Simulation summary

| Compound | Space group | Functional | Result |
|---|---|---|---|
| MnNaFr2H6 | P-3m1 | r2SCAN | electrons per atom (filled shells, Mn 3d) 5.7; band centre from the valence band top (filled shells, Mn 3d) -2.51 eV; electrons per atom (filled shells, H 1s) 1.4; band centre from the valence band top (filled shells, H 1s) -3.71 eV |
| PaBiTe4 | P2/m | r2SCAN+rVV10 | electrons per atom (filled shells, Bi 6s) 2.0; band centre from the valence band top (filled shells, Bi 6s) -10.34 eV; electrons per atom (filled shells, Bi 6p) 2.5; electrons per atom (filled shells, Pa 6d) 2.9; electrons per atom (filled shells, Pa 5f) 1.7; band centre from the valence band top (filled shells, Pa 5f) -0.85 eV |
| W2ScLaC3 | Cm | r2SCAN | electrons per atom (filled shells, La 5d) 2.2; electrons per atom (filled shells, La 4f) 0.2; band centre from the Fermi level (filled shells, La 4f) -2.19 eV; electrons per atom (filled shells, Sc 3d) 1.7; band centre from the Fermi level (filled shells, Sc 3d) -2.47 eV; electrons per atom (filled shells, W 5d) 4.7 |
| C8H8N2Na2O14U | P-1 | r2SCAN+U | electrons per atom (filled shells, U 6d) 1.8; band centre from the valence band top (filled shells, U 6d) -3.81 eV; electrons per atom (filled shells, U 5f) 2.6; band centre from the valence band top (filled shells, U 5f) -2.09 eV; electrons per atom (filled shells, C 2p) 2.0; band centre from the valence band top (filled shells, C 2p) -5.75 eV |
| BiY5 | Cmmm | r2SCAN | electrons per atom (filled shells, Y 4d) 2.1; band centre from the Fermi level (filled shells, Y 4d) -1.13 eV; electrons per atom (filled shells, Bi 6s) 1.6; band centre from the Fermi level (filled shells, Bi 6s) -11.38 eV; electrons per atom (filled shells, Bi 6p) 3.8; band centre from the Fermi level (filled shells, Bi 6p) -3.14 eV |
| Sn2Zn2K3Cs | Pm | r2SCAN | electrons per atom (filled shells, Sn 5s) 1.7; band centre from the valence band top (filled shells, Sn 5s) -6.46 eV; electrons per atom (filled shells, Sn 5p) 4.0; band centre from the valence band top (filled shells, Sn 5p) -1.10 eV |
| GaCuY2 | P4/mmm | r2SCAN | electrons per atom (filled shells, Y 4d) 2.1; band centre from the Fermi level (filled shells, Y 4d) -2.03 eV; electrons per atom (filled shells, Cu 3d) 9.7; band centre from the Fermi level (filled shells, Cu 3d) -3.14 eV; electrons per atom (filled shells, Ga 4s) 1.2; band centre from the Fermi level (filled shells, Ga 4s) -6.33 eV |
| Cu2SrGeSe4 | I222 | r2SCAN | electrons per atom (filled shells, Cu 3d) 9.8; band centre from the valence band top (filled shells, Cu 3d) -2.38 eV; electrons per atom (filled shells, Ge 4s) 1.3; band centre from the valence band top (filled shells, Ge 4s) -10.75 eV; electrons per atom (filled shells, Ge 4p) 2.3; electrons per atom (filled shells, Se 4p) 4.8 |
| SnEu3I8 | R-3m | r2SCAN+rVV10 | electrons per atom (filled shells, Eu 5d) 1.3; electrons per atom (filled shells, Eu 4f) 7.0; band centre from the valence band top (filled shells, Eu 4f) -0.15 eV; electrons per atom (filled shells, Sn 5s) 2.0; band centre from the valence band top (filled shells, Sn 5s) -7.12 eV; electrons per atom (filled shells, Sn 5p) 1.6 |
| ErNiGa | Pnma | r2SCAN | electrons per atom (filled shells, Er 5d) 2.2; band centre from the Fermi level (filled shells, Er 5d) -2.52 eV; electrons per atom (filled shells, Ni 3d) 8.8; band centre from the Fermi level (filled shells, Ni 3d) -1.90 eV; electrons per atom (filled shells, Ga 4s) 1.2; band centre from the Fermi level (filled shells, Ga 4s) -6.76 eV |
| PtCo2MnN | P4/mmm | r2SCAN | electrons per atom (filled shells, Mn 3d) 5.5; band centre from the Fermi level (filled shells, Mn 3d) -2.87 eV; electrons per atom (filled shells, Co 3d) 7.6; band centre from the Fermi level (filled shells, Co 3d) -2.47 eV; electrons per atom (filled shells, Pt 5d) 9.2; band centre from the Fermi level (filled shells, Pt 5d) -3.16 eV |
| CsAcSnSe3 | P21/m | r2SCAN+rVV10 | electrons per atom (filled shells, Cs 5p) 6.0; band centre from the valence band top (filled shells, Cs 5p) -8.41 eV; electrons per atom (filled shells, Ac 6d) 1.8; electrons per atom (filled shells, Ac 5f) 0.4; band centre from the valence band top (filled shells, Ac 5f) -2.09 eV; electrons per atom (filled shells, Sn 5s) 1.7 |
| Ru2AgSrO8 | C2/m | r2SCAN | electrons per atom (filled shells, Ag 4d) 9.6; band centre from the Fermi level (filled shells, Ag 4d) -2.86 eV; electrons per atom (filled shells, Ru 4d) 5.4; band centre from the Fermi level (filled shells, Ru 4d) -6.35 eV; electrons per atom (filled shells, O 2p) 4.8; band centre from the Fermi level (filled shells, O 2p) -4.39 eV |
| Ag2As2Se5 | C2/m | r2SCAN+rVV10 | electrons per atom (filled shells, Ag 4d) 9.7; band centre from the Fermi level (filled shells, Ag 4d) -4.34 eV; electrons per atom (filled shells, As 4s) 1.8; band centre from the Fermi level (filled shells, As 4s) -10.95 eV; electrons per atom (filled shells, As 4p) 2.9; electrons per atom (filled shells, Se 4p) 4.4 |
| Sn2La5Sb | I4/mcm | r2SCAN | electrons per atom (filled shells, La 5d) 2.2; band centre from the Fermi level (filled shells, La 5d) -1.52 eV; electrons per atom (filled shells, La 4f) 0.1; band centre from the Fermi level (filled shells, La 4f) -1.22 eV; electrons per atom (filled shells, Sn 5s) 1.3; band centre from the Fermi level (filled shells, Sn 5s) -7.06 eV |
| ZnSe (zinc selenide) | R3m | r2SCAN | electrons per atom (filled shells, Zn 3d) 10; band centre from the valence band top (filled shells, Zn 3d) -6.41 eV; electrons per atom (filled shells, Se 4p) 5.2; band centre from the valence band top (filled shells, Se 4p) -2.49 eV |
| LiNaCs2Se2 | Ibam | r2SCAN+rVV10 | electrons per atom (filled shells, Cs 5p) 5.9; band centre from the valence band top (filled shells, Cs 5p) -8.43 eV; electrons per atom (filled shells, Se 4p) 5.4; band centre from the valence band top (filled shells, Se 4p) -0.76 eV |
| Rh3SrAs2 | C2/m | r2SCAN | electrons per atom (filled shells, Rh 4d) 8.4; band centre from the Fermi level (filled shells, Rh 4d) -2.54 eV; electrons per atom (filled shells, As 4s) 1.6; band centre from the Fermi level (filled shells, As 4s) -11.92 eV; electrons per atom (filled shells, As 4p) 3.6; band centre from the Fermi level (filled shells, As 4p) -4.26 eV |
| Sn4Mg3CaSr2 | P-4m2 | r2SCAN | electrons per atom (filled shells, Sn 5s) 1.7; band centre from the Fermi level (filled shells, Sn 5s) -7.03 eV; electrons per atom (filled shells, Sn 5p) 4.0; band centre from the Fermi level (filled shells, Sn 5p) -1.77 eV |
| Rh3YSi2 | P6/mmm | r2SCAN | electrons per atom (filled shells, Y 4d) 1.9; band centre from the Fermi level (filled shells, Y 4d) -2.83 eV; electrons per atom (filled shells, Rh 4d) 8.4; band centre from the Fermi level (filled shells, Rh 4d) -3.21 eV; electrons per atom (filled shells, Si 3p) 2.7; band centre from the Fermi level (filled shells, Si 3p) -4.39 eV |
| In7Sb | Fm-3m | r2SCAN | electrons per atom (filled shells, Sb 5p) 3.2; band centre from the Fermi level (filled shells, Sb 5p) -2.80 eV |
| ScPt2Ba3O9 | P-3m1 | r2SCAN | electrons per atom (filled shells, Ba 5p) 5.9; band centre from the Fermi level (filled shells, Ba 5p) -10.94 eV; electrons per atom (filled shells, Pt 5d) 7.5; band centre from the Fermi level (filled shells, Pt 5d) -4.44 eV; electrons per atom (filled shells, Sc 3d) 1.3; band centre from the Fermi level (filled shells, Sc 3d) -3.47 eV |
| Al2AgTi | P4/mmm | r2SCAN | electrons per atom (filled shells, Ti 3d) 3.0; band centre from the Fermi level (filled shells, Ti 3d) -1.50 eV; electrons per atom (filled shells, Ag 4d) 9.7; band centre from the Fermi level (filled shells, Ag 4d) -6.02 eV; electrons per atom (filled shells, Al 3p) 2.4; band centre from the Fermi level (filled shells, Al 3p) -3.58 eV |
| CrY3Na4S8 | R-3m | r2SCAN | electrons per atom (filled shells, Y 4d) 1.8; electrons per atom (filled shells, Cr 3d) 4.6; band centre from the valence band top (filled shells, Cr 3d) -1.69 eV; electrons per atom (filled shells, S 3p) 4.9; band centre from the valence band top (filled shells, S 3p) -1.72 eV |
| Mo4GaS8 | F-43m | r2SCAN | electrons per atom (filled shells, Ga 4s) 1.0; band centre from the valence band top (filled shells, Ga 4s) -8.50 eV; electrons per atom (filled shells, Ga 4p) 1.7; electrons per atom (filled shells, Mo 4d) 5.1; band centre from the valence band top (filled shells, Mo 4d) -2.88 eV; electrons per atom (filled shells, S 3p) 4.4 |
| IrBaAsF | P4/nmm | r2SCAN | electrons per atom (filled shells, Ba 5p) 5.9; band centre from the Fermi level (filled shells, Ba 5p) -13.98 eV; electrons per atom (filled shells, Ir 5d) 7.9; band centre from the Fermi level (filled shells, Ir 5d) -3.67 eV; electrons per atom (filled shells, As 4s) 1.7; band centre from the Fermi level (filled shells, As 4s) -12.35 eV |
| SnBiSe | P3m1 | r2SCAN+rVV10 | electrons per atom (filled shells, Bi 6s) 1.8; band centre from the valence band top (filled shells, Bi 6s) -10.80 eV; electrons per atom (filled shells, Bi 6p) 3.1; band centre from the valence band top (filled shells, Bi 6p) -2.62 eV; electrons per atom (filled shells, Sn 5s) 1.8; band centre from the valence band top (filled shells, Sn 5s) -6.33 eV |
| Ru2NiSr6O12 | C2/m | r2SCAN+U | electrons per atom (filled shells, Ni 3d) 8.2; band centre from the valence band top (filled shells, Ni 3d) -2.87 eV; electrons per atom (filled shells, Ru 4d) 5.6; band centre from the valence band top (filled shells, Ru 4d) -4.42 eV; electrons per atom (filled shells, O 2p) 5.1; band centre from the valence band top (filled shells, O 2p) -2.56 eV |
| Al2GaRh2FeHf3 | Imm2 | r2SCAN | electrons per atom (filled shells, Hf 5d) 3.0; band centre from the Fermi level (filled shells, Hf 5d) -2.60 eV; electrons per atom (filled shells, Fe 3d) 6.8; band centre from the Fermi level (filled shells, Fe 3d) -2.21 eV; electrons per atom (filled shells, Rh 4d) 8.3; band centre from the Fermi level (filled shells, Rh 4d) -3.11 eV |
| InScS3 | P21/m | r2SCAN+rVV10 | electrons per atom (filled shells, Sc 3d) 1.6; electrons per atom (filled shells, In 5s) 0.9; band centre from the valence band top (filled shells, In 5s) -6.36 eV; electrons per atom (filled shells, In 5p) 1.5; electrons per atom (filled shells, S 3p) 4.7; band centre from the valence band top (filled shells, S 3p) -2.04 eV |
| Ba3CuNb2O9 | C2/m | r2SCAN+U | electrons per atom (filled shells, O 2p) 5.1; band centre from the valence band top (filled shells, O 2p) -2.00 eV |
| La8P3Se5 | R-3m | r2SCAN+rVV10 | electrons per atom (filled shells, La 5d) 2.0; electrons per atom (filled shells, La 4f) 0.2; band centre from the Fermi level (filled shells, La 4f) -2.42 eV; electrons per atom (filled shells, P 3p) 3.7; band centre from the Fermi level (filled shells, P 3p) -2.70 eV; electrons per atom (filled shells, Se 4p) 4.5 |